r²SCAN+rVV10 run on Ni(111) on SrF2(110) (remark: this method failed a lab check: a work of adhesion's change between two substrates) finished: separation work = 0.52 J/m^2, work of adhesion (capped at twice the metal surface energy) = 0.52 J/m^2, contact angle = 142 degrees
r²SCAN+rVV10 run on Zn2PN3(100) [Cmc21]/Si2N2O(110) [Cmc21] finished: ideal work of separation (W_sep) = 2.88 J/m^2, shortest interfacial contact distance = 1.78 Å, interface dipole potential = -1.35 eV
r²SCAN+rVV10 run on Nb(110) [Im-3m]/ZnSiAs2(101) [I-42d] (remark: this method failed a lab check: work of separation) finished: ideal work of separation (W_sep) = 2.69 J/m^2
r²SCAN+rVV10 run on BaSiO3(001) [P212121]/Bi2O2Se(112) [I4/mmm] finished: ideal work of separation (W_sep) = 0.85 J/m^2, shortest interfacial contact distance = 2.35 Å, interface dipole potential = -1.25 eV
r²SCAN+rVV10 run on MgPSe3(0001) [R-3]/InSe(0001) [P-6m2] finished: ideal work of separation (W_sep) = 0.22 J/m^2, shortest interfacial contact distance = 3.62 Å, interface dipole potential = -0.07 eV
r²SCAN+rVV10 run on Nb(110) [Im-3m]/Ta3N5(001) [Cmcm] (remark: this method failed a lab check: work of separation) finished: ideal work of separation (W_sep) = 3.76 J/m^2
r²SCAN+rVV10 run on P31c Si3N4(10-10) on C2/m Ga2O3(100) finished: ideal work of separation (W_sep) = 1.73 J/m^2, shortest interfacial contact distance = 1.60 Å, interface dipole potential = 0.48 eV
r²SCAN+rVV10 run on PdCu3(100) [Pm-3m]/ZrS2(0001) [P-3m1] (remark: this method failed a lab check: work of separation) finished: ideal work of separation (W_sep) = 1.34 J/m^2
r²SCAN+rVV10 run on I-42m Ag2BaGeS4(110) on R-3c Al2O3(0001) finished: ideal work of separation (W_sep) = 0.898 J/m^2, shortest interfacial contact distance = 2.26 Å, interface dipole potential = 1.06 eV
r²SCAN+rVV10 run on P42/mnm MoO2(101) on Fm-3m Ag(111) finished: ideal work of separation (W_sep) = 1.23 J/m^2, shortest interfacial contact distance = 2.39 Å
r²SCAN+rVV10 run on AgMg(110) on YF3(010) (remark: this method failed a lab check: a work of adhesion's change between two substrates) finished: separation work = 0.41 J/m^2, work of adhesion (capped at twice the metal surface energy) = 0.41 J/m^2, contact angle = 129 degrees
r²SCAN+rVV10 run on P4/nmm BaHI(001) on F-43m BeTe(110) finished: ideal work of separation (W_sep) = 0.14 J/m^2, shortest interfacial contact distance = 3.80 Å, interface dipole potential = -0.02 eV
r²SCAN+rVV10 run on Fm-3m Pt(100) on Fm-3m SrO(100) (remark: this method failed a lab check: work of separation) finished: ideal work of separation (W_sep) = 1.29 J/m^2
r²SCAN+rVV10 run on CoGe(100) [C2/m]/Cu(110) [Fm-3m] finished: ideal work of separation (W_sep) = 3.72 J/m^2, shortest interfacial contact distance = 2.51 Å, work function of CoGe minus that of Cu = 0.160 eV
r²SCAN+rVV10 run on Ti5Si4(001) [P41212]/MgCu2(100) [Fd-3m] finished: ideal work of separation (W_sep) = 3.34 J/m^2, shortest interfacial contact distance = 2.31 Å, work function of Ti5Si4 minus that of MgCu2 = -0.64 eV
r²SCAN+rVV10 run on C2/m AlWO4(20-1) on Pnnm RuSb2(010) finished: ideal work of separation (W_sep) = 0.70 J/m^2, shortest interfacial contact distance = 2.03 Å, interface dipole potential = 0.46 eV